Crystal, Symmetry, Case, Method, Remark, Result
BaMg2(AsO4)2, R-3, temperature: 300, Boltzmann equation in the hybrid HSE06, -, "mean lattice thermal conductivity at 300 K by the Boltzmann equation in HSE06 2.07 W/(m K); lattice thermal conductivity in its worst direction at 300 K by the Boltzmann equation in HSE06 1.15 W/(m K); ratio of the best direction's lattice thermal conductivity to the worst's at 300 K by the Boltzmann equation in HSE06 2.20; mean width of the phonons, as a share of their frequency, at 300 K by the Boltzmann equation in HSE06 3.20 %; share of the lattice thermal conductivity that is tunnelling between modes at 300 K by the Boltzmann equation in HSE06 17.66 %"
SrLa2S2H4, "I4/mmm, tetragonal", on the lattice of SrAc2S2H4, r2SCAN, -, lowest optical phonon at the zone centre (negative if imaginary) 68.01 cm⁻¹
VTeSe4, "C2/m, monoclinic", -, r2SCAN+rVV10, "metallic, and in good metals electrons carry most of the heat", bulk over shear modulus 1.77; longitudinal sound speed 3.28 km/s; transverse sound speed 1.86 km/s; mean sound speed 2.07 km/s; Debye temperature 212 K; minimum lattice thermal conductivity 0.46 W/(m K)
SrRhIrO6, "P312, trigonal", -, r2SCAN, -, log moment slope with log volume 0.57; hydrostatic bulk modulus 93.0 GPa
CdV4O11, Cmcm, temperature: 300, HSE06, -, lattice thermal conductivity in its best direction at 300 K by the Boltzmann equation in HSE06 3.42 W/(m K); mean lattice thermal conductivity with one isotope of each element at 300 K by the Boltzmann equation in HSE06 1.90 W/(m K); free path beyond which half of the heat is carried at 300 K by the Boltzmann equation in HSE06 2.8 nm; lattice thermal conductivity along a at 300 K by the Boltzmann equation in HSE06 3.42 W/(m K); lattice thermal conductivity along b at 300 K by the Boltzmann equation in HSE06 0.80 W/(m K)
Mg4Pd3Cu, "R-3m, rhombohedral", -, r2SCAN, "metallic, and in good metals electrons carry most of the heat", bulk over shear modulus 3.02; longitudinal sound speed 4.66 km/s; transverse sound speed 2.23 km/s; mean sound speed 2.51 km/s; Debye temperature 299 K; minimum lattice thermal conductivity 0.81 W/(m K)
LaFe3Ge2, P63/mmc, -, PBEsol+DMFT, -, largest lasting moment of a d shell in the paramagnet 2.372 μB; largest instantaneous moment of a d shell 2.639 μB
CrB-type CaSi, -, -, r2SCAN, -, resistivity rise at 300 K 0.39 % per K; resistivity at 77 K 3.8 μΩ cm; resistivity of 8nm wire along best of three axes at 300 K 42 μΩ cm; current weighted mean free path at 300 K 9.4 nm; Drude lifetime at 300 K 18 fs; electronic thermal conductivity by Wiedemann Franz at 300 K 20 W/(m K)
Pd5AgZn6, Cmmm, -, r2SCAN, -, unscreened plasma energy of free electrons 7.27 eV; least unscreened plasma energy over polarisations 6.23 eV; plasmonic quality −ε1/ε2 at 633 nm 1.1; sunlight absorbed by an opaque piece 30 %; daylight through a 10 nm film 44 %; width of hyperbolic range 0.00 eV
Ba2Mg2As2O, "P63/mmc, hexagonal", -, r2SCAN+rVV10, -, nearest neighbours (Mg–O) 2.00 Å; nearest neighbours (Ba–O) 2.62 Å; nearest neighbours (Mg–As) 2.71 Å; nearest neighbours (Ba–As) 3.38 Å
Gd6NpO12, R-3, -, r2SCAN+U, -, mean Bader charge (Gd) 2.15 e; mean Bader charge (Np) 2.81 e; mean Bader charge (O) -1.31 e
Mg2BiN (11-20) surface, "R-3m, rhombohedral", 4.9 Å film, r2SCAN, -, computed band gap 0.00 eV